Task: estimate the r²SCAN+rVV10 result for tetragonal C16H6O10Ti2 in I4_122, #98 (temperature: 300 K).
Answer: cubic forces at classical thermal displacements percent of harmonic 11

Q: What does r2SCAN give for Zr2FePtBi2 in I-42d (at 300 K)?
A: The cubic forces at classical thermal displacements percent of harmonic is 13, the four phonon percent of heat carrying phonons scattering is 3 and the tunnelling percent of conductivity is 2.